Calculated properties

Cu2SnTe3 (Imm2), at 300 K; r2SCAN+rVV10; Λ_median of heat-carrying phonons 120 nm; median phonon group velocity (heat-carrying modes) 1.9 km/s; median relaxation time τ of the heat carriers 57 ps
KScSeTe (R3m), T = 600 K; r2SCAN+rVV10; Λ_median of heat-carrying phonons 6.2 nm; median phonon group velocity (heat-carrying modes) 1.9 km/s; median relaxation time τ of the heat carriers 3.4 ps
AlCuP2Se6 (R3), T = 600 K; r2SCAN+rVV10; Λ_median of heat-carrying phonons 16 nm; median phonon group velocity (heat-carrying modes) 1.9 km/s; median relaxation time τ of the heat carriers 5.5 ps
CuMgP2O7 (P-1), at 600 K; r²SCAN; Λ_median of heat-carrying phonons 12 nm; median phonon group velocity (heat-carrying modes) 3.5 km/s; median relaxation time τ of the heat carriers 2.6 ps
HfTi7N8 (Fm-3m), at 300 K; r²SCAN; Λ_median of heat-carrying phonons 67 nm; median phonon group velocity (heat-carrying modes) 4.4 km/s; median relaxation time τ of the heat carriers 18 ps
B2Ba2MgO6 (R-3m), T = 600 K; r²SCAN; Λ_median of heat-carrying phonons 3.1 nm; median phonon group velocity (heat-carrying modes) 2.4 km/s; median relaxation time τ of the heat carriers 1.3 ps
Ba2IrO6Zn (Fm-3m), T = 600 K; r²SCAN; Λ_median of heat-carrying phonons 8.3 nm; median phonon group velocity (heat-carrying modes) 2.6 km/s; median relaxation time τ of the heat carriers 3.2 ps
MoSe2Te2W (P-6m2), T = 300 K; r2SCAN+rVV10; Λ_median of heat-carrying phonons 100 nm; median phonon group velocity (heat-carrying modes) 2.4 km/s; median relaxation time τ of the heat carriers 38 ps
CsKS2SeSi (C2/m), T = 300 K; r2SCAN+rVV10; Λ_median of heat-carrying phonons 9.8 nm; median phonon group velocity (heat-carrying modes) 1.8 km/s; median relaxation time τ of the heat carriers 4.9 ps
BaMg2O3 (Immm), at 600 K; r²SCAN; Λ_median of heat-carrying phonons 3.6 nm; median phonon group velocity (heat-carrying modes) 3.3 km/s; median relaxation time τ of the heat carriers 1.4 ps
Ba3O18P4V2 (P-1), T = 300 K; r²SCAN; Λ_median of heat-carrying phonons 2.4 nm; median phonon group velocity (heat-carrying modes) 2.0 km/s; median relaxation time τ of the heat carriers 1.5 ps
4H-silicon carbide, T = 300 K; r²SCAN; Λ_median of heat-carrying phonons 710 nm; median phonon group velocity (heat-carrying modes) 7.2 km/s; median relaxation time τ of the heat carriers 78 ps
MnWO4 (P2/c), at 300 K; r2SCAN+U; Λ_median of heat-carrying phonons 21 nm; median phonon group velocity (heat-carrying modes) 2.6 km/s; median relaxation time τ of the heat carriers 7.4 ps
IrSbTe (P213), at 600 K; r²SCAN; Λ_median of heat-carrying phonons 36 nm; median phonon group velocity (heat-carrying modes) 2.4 km/s; median relaxation time τ of the heat carriers 16 ps
BaCuS3Y (Cmcm), T = 300 K; r²SCAN; Λ_median of heat-carrying phonons 16 nm; median phonon group velocity (heat-carrying modes) 2.2 km/s; median relaxation time τ of the heat carriers 8.8 ps
BaCuDyTe3 (Cmcm), T = 600 K; r2SCAN+rVV10; Λ_median of heat-carrying phonons 9.0 nm; median phonon group velocity (heat-carrying modes) 1.6 km/s; median relaxation time τ of the heat carriers 5.3 ps
hafnium(IV) nitride (Fd-3m), T = 300 K; r²SCAN; Λ_median of heat-carrying phonons 81 nm; median phonon group velocity (heat-carrying modes) 3.0 km/s; median relaxation time τ of the heat carriers 26 ps
CuO8W2Zn (P1), T = 300 K; r²SCAN; Λ_median of heat-carrying phonons 24 nm; median phonon group velocity (heat-carrying modes) 2.5 km/s; median relaxation time τ of the heat carriers 8.5 ps
BaGaSb (P3m1), T = 600 K; r2SCAN+rVV10; Λ_median of heat-carrying phonons 10 nm; median phonon group velocity (heat-carrying modes) 2.0 km/s; median relaxation time τ of the heat carriers 4.6 ps
CdAs2O6 (P-31m), at 600 K; r²SCAN; Λ_median of heat-carrying phonons 9.2 nm; median phonon group velocity (heat-carrying modes) 3.1 km/s; median relaxation time τ of the heat carriers 3.6 ps
Ca5P6Sn2 (Pbam), T = 300 K; r²SCAN; Λ_median of heat-carrying phonons 18 nm; median phonon group velocity (heat-carrying modes) 2.6 km/s; median relaxation time τ of the heat carriers 6.0 ps
AgCr4GaS8 (F-43m), T = 600 K; r²SCAN; Λ_median of heat-carrying phonons 81 nm; median phonon group velocity (heat-carrying modes) 2.8 km/s; median relaxation time τ of the heat carriers 30 ps
iron thiogallate (I-42m), T = 600 K; r²SCAN; Λ_median of heat-carrying phonons 69 nm; median phonon group velocity (heat-carrying modes) 2.7 km/s; median relaxation time τ of the heat carriers 22 ps
double perovskite La2NiO6Pt, T = 300 K; r2SCAN+U; Λ_median of heat-carrying phonons 47 nm; median phonon group velocity (heat-carrying modes) 2.7 km/s; median relaxation time τ of the heat carriers 15 ps